We ran r2SCAN with hybrid band edges on the In2AsP–Sc0.8Ca0.2O1.4 interface (remark: a learned potential made the glass; this method failed its lab check) and found that its electron barrier is 2.957 eV and its hole barrier is 2.17 eV.
We ran r2SCAN+rVV10 on BaSn2Te3 in #164 and found that its bulk over shear modulus is 1.71, its longitudinal sound speed is 3.50 km/s, its transverse sound speed is 2.01 km/s, its mean sound speed is 2.23 km/s, its Debye temperature is 202 K and its minimum lattice thermal conductivity is 0.39 W/(m K).